crystal	symmetry	functional	result
Na4LiPa3Se8	R-3m, #166	r2SCAN+rVV10	resistivity times mean free path along worst axis 210 ×10⁻¹⁶ Ω m²; spin polarisation of current 100 %
Ba2CuSnS5	Cmc2_1, #36	r2SCAN+rVV10	resistivity times mean free path along worst axis 283 ×10⁻¹⁶ Ω m²
YNiO3	R-3c, #167	r2SCAN+U	resistivity times mean free path along worst axis 35.3 ×10⁻¹⁶ Ω m²; spin polarisation of current 100 %
CaMgIn2	P4/mmm, #123	r²SCAN	resistivity times mean free path along worst axis 26.1 ×10⁻¹⁶ Ω m²
EuAl2Ge2	P-3m1, #164	r²SCAN	resistivity times mean free path along worst axis 86.5 ×10⁻¹⁶ Ω m²; spin polarisation of current 52 %
LaAu3Sn	Cmcm, #63	r²SCAN	resistivity times mean free path along worst axis 25.1 ×10⁻¹⁶ Ω m²
La4RhPSe2	P2/m, #10	r2SCAN+rVV10	resistivity times mean free path along worst axis 51.6 ×10⁻¹⁶ Ω m²
Ca4RhAg	C2/c, #15	r²SCAN	resistivity times mean free path along worst axis 31.2 ×10⁻¹⁶ Ω m²
Au3In2Ge	Cmc2_1, #36	r²SCAN	resistivity times mean free path along worst axis 14.9 ×10⁻¹⁶ Ω m²
BaRhGa3	Imma, #74	r²SCAN	resistivity times mean free path along worst axis 43.8 ×10⁻¹⁶ Ω m²
Nb3AlN	Cmcm, #63	r²SCAN	resistivity times mean free path along worst axis 21.5 ×10⁻¹⁶ Ω m²
Y6P5F	C2/m, #12	r²SCAN	resistivity times mean free path along worst axis 29.0 ×10⁻¹⁶ Ω m²
IrCuIn2	Amm2	r²SCAN	resistivity times mean free path along worst axis 23.3 ×10⁻¹⁶ Ω m²
La2AgZn5	Cmcm	r²SCAN	resistivity times mean free path along worst axis 34.1 ×10⁻¹⁶ Ω m²
Ni4Pd5	Immm, #71	r²SCAN	resistivity times mean free path along worst axis 12.5 ×10⁻¹⁶ Ω m²; spin polarisation of current 53 %
Co3Ga2Al2	R-3m	r²SCAN	resistivity times mean free path along worst axis 29.6 ×10⁻¹⁶ Ω m²
Pu2N2Te	I4/mmm, #139	r²SCAN	resistivity times mean free path along worst axis 136 ×10⁻¹⁶ Ω m²; spin polarisation of current 100 %
Ti5Co4Ga	P4/mmm, #123	r²SCAN	resistivity times mean free path along worst axis 37.9 ×10⁻¹⁶ Ω m²; spin polarisation of current 51 %
Hf3Ni2Rh	Cmmm, #65	r²SCAN	resistivity times mean free path along worst axis 20.4 ×10⁻¹⁶ Ω m²
Y3PdCu2	Cmmm, #65	r²SCAN	resistivity times mean free path along worst axis 15.8 ×10⁻¹⁶ Ω m²
Ca3Mg2Ag3	P6_3/mcm, #193	r²SCAN	resistivity times mean free path along worst axis 18.0 ×10⁻¹⁶ Ω m²
PdPt5Cu4	P4/mmm, #123	r²SCAN	resistivity times mean free path along worst axis 10.7 ×10⁻¹⁶ Ω m²; spin polarisation of current 7 %
La2MnPd3Ge4	P-4m2, #115	r²SCAN	resistivity times mean free path along worst axis 87.7 ×10⁻¹⁶ Ω m²
Li5In4	P-3m1, #164	r²SCAN	resistivity times mean free path along worst axis 25.1 ×10⁻¹⁶ Ω m²